DFT results

Q: What does r²SCAN give for rhombohedral CoPdSn₄ (R3̄m)?
A: The L* (CIELAB colour) is 78, the a* value is 8, the b* coordinate in CIELAB colour space is -2 and the CIELAB chroma C* is 8.

Task: estimate the r²SCAN result for orthorhombic Nb₁₂IrIn₃ (Pmmm).
Answer: ε2^inter(3 eV) 18 and ε2^inter(5 eV) 10

Q: What does r²SCAN give for tetragonal BaScAu (P4/nmm)?
A: The occupation n_5p per Ba atom is 6.0, the occupied Ba 5p band center relative to the Fermi level is -14.13 eV, the occupation n_3d per Sc atom is 1.9, the occupied Sc 3d band center relative to the Fermi level is -1.60 eV, the occupation n_5d per Au atom is 9.6 and the occupied Au 5d band center relative to the Fermi level is -5.02 eV.

Task: estimate the r2SCAN with HSE06 band edges result for a film of Ni on InAs (110) (remark: this method failed a lab check: a barrier's change between two contacts on one III–V crystal; this method failed a lab check: a barrier's change between two nitrides or other such compounds on Si or Ge).
Answer: Ec − EF at the interface -0.466 eV and EF − Ev at the interface 0.715 eV

Task: estimate the r²SCAN result for MgCu4Zn8 (I4/m).
Answer: ρλ along the worst axis 10.1 ×10⁻¹⁶ Ω m²

Q: What does r²SCAN give for cubic ordered Mg₀.₂₅Zn₀.₇₅S (P4̄3m)?
A: The Mg rms displacement ⟨u²⟩^(1/2) per Cartesian component at 0 K is 5.8 pm, the Mg rms displacement ⟨u²⟩^(1/2) per Cartesian component at 300 K is 10.3 pm, the S rms displacement ⟨u²⟩^(1/2) per Cartesian component at 0 K is 5.0 pm, the S rms displacement ⟨u²⟩^(1/2) per Cartesian component at 300 K is 9.1 pm, the Zn rms displacement ⟨u²⟩^(1/2) per Cartesian component at 0 K is 4.7 pm and the Zn rms displacement ⟨u²⟩^(1/2) per Cartesian component at 300 K is 10.3 pm.

Task: estimate the r2SCAN+rVV10 shifted to the HSE06 gap result for rhombohedral Ba₃YInS₆ (R3̄c).
Answer: direct-transition absorption onset at α = 1 × 10⁴ cm⁻¹ 3.71 eV, calculated absorption onset relative to the band gap 0.25 eV, direct-transition absorption onset at α = 10 × 10⁴ cm⁻¹ 3.82 eV, optical absorption coefficient for vertical transitions at a wavelength of 589 nm 0.00 per μm and ideal solar cell efficiency for a 0.5 μm thick absorber with direct absorption only 0.5 %

Task: estimate the r2SCAN with HSE06 band edges result for a Nd substitutional on Cd (NdCd) in orthorhombic Cu₂CdGeSe₂S₂ (Fmm2) (under the most favorable growth conditions for the defect).
Answer: formation energy in the +1 charge state with the Fermi level at the valence band maximum 0.70 eV, formation energy in the 0 charge state with the Fermi level at the valence band maximum 1.91 eV and formation energy in the -1 charge state with the Fermi level at the valence band maximum 3.53 eV

Q: What does r²SCAN give for Ag2CuP4O12 (C2/c)?
A: The bulk modulus K is 47 GPa.

Task: estimate the HSE06 result for an Al substitutional on Si (AlSi) in hexagonal BaGeSi₃O₉ (P6̄c2) (remark: further charges may be stable).
Answer: transition level ε(0/−) measured from the VBM 1.08 eV and transition level ε(0/−) measured down from the CBM 4.91 eV

Q: What does PET-MAD-S 1.6 (machine-learned potential) give for Sc2TiN2 (R-3m)?
A: The ΔEf is -1.7 eV atom⁻¹.

Q: What does r2SCAN+D3(BJ) give for a sheet of Janus SnSSe (P3m1) (1 layer)?
A: The ΔEf is -0.4 eV atom⁻¹.

Q: What does r2SCAN+U give for Co2P2O7·2H2O (P21/c)?
A: The occupation n_3d per Co atom is 7.2, the barycentre of the filled part of the Co 3d band referenced to the valence band edge Ev is -2.22 eV, the occupation n_1s per H atom is 0.3, the barycentre of the filled part of the H 1s band referenced to the valence band edge Ev is -7.50 eV, the occupation n_3p per P atom is 1.1 and the barycentre of the filled part of the P 3p band referenced to the valence band edge Ev is -6.02 eV.

Q: What does r2SCAN+U give for GaCrTaO6 (P42nm)?
A: The magnitude of e²qQ/h at the Cr site is 30.8 MHz, the highest-frequency Cr NQR line is 15.8 MHz, the Vzz(Ta) is 15.8 ×10²¹ V/m², the ηQ(Ta) is 0.08, the magnitude of e²qQ/h at the Ta site is 1209 MHz and the highest-frequency Ta NQR line is 259 MHz.

Task: estimate the r²SCAN result for cubic holmium hexaboride (Pm3̄m).
Answer: free-carrier plasma frequency 6.01 eV, vF,rms 11.0 ×10⁵ m/s and product of electrical resistivity ρ and carrier mean free path λ 15.7 ×10⁻¹⁶ Ω m²

Task: estimate the r²SCAN result for Li6ZnO4 (P42/nmc) (at 300 K).
Answer: 100 × F_cubic/F_harmonic at classical thermal displacements 22, four-phonon percentage of the total scattering rate of heat-carrying phonons 6 and percentage of lattice thermal conductivity from wave-like tunnelling 12

Q: What does r²SCAN give for monoclinic lithium terbium tetraphosphate (C2/c)?
A: The electronic part of the relative permittivity (εel) is 2.61, the ε_ion is 3.58, the RI is 1.62, the double refraction is 0.019, the below-bandgap Fresnel reflectance is 0.055 and the electronic polarizability is 18.5 Å³ per formula unit.

Task: estimate the r²SCAN result for orthorhombic SrYCuSe₃ (Cmcm).
Answer: distance to the convex hull 0.0 meV atom⁻¹, E_coh per atom 4.70 eV atom⁻¹ and ρ 5.39 g cm⁻³

Task: estimate the r²SCAN result for Ba3LaHf2O9 (P-3m1).
Answer: free-carrier plasma frequency 1.16 eV, vF,rms 1.14 ×10⁵ m/s, product of electrical resistivity ρ and carrier mean free path λ 47.0 ×10⁻¹⁶ Ω m², lowest plasma frequency ωp 1.04 eV, largest principal plasma frequency 1.36 eV and ρ0λ along the best axis 35.3 ×10⁻¹⁶ Ω m²

Q: What does r2SCAN with HSE06 band edges give for Nb on Te's site in Ba4Nb2TeO12 (R3m)?
A: The transition level ε(+/−) measured down from the CBM is 3.72 eV.

Q: What does r²SCAN give for tetragonal Ag₃Pt₄Zn (I4/mmm)?
A: The frequency of the lowest Γ-point optical mode (negative values denote imaginary frequencies) is 62.60 cm-1.

Q: What does r²SCAN give for rhombohedral silver orthovanadate (R3̄)?
A: The bulk modulus K is 68 GPa.

Task: estimate the r²SCAN result for monoclinic Li₂In₄Bi₂Se₃S (C2).
Answer: bulk modulus K 34 GPa

Task: estimate the r²SCAN result for hexagonal SrHfCu₄Al₂ (P6̄m2).
Answer: calculated Eg^SOC 0.00 eV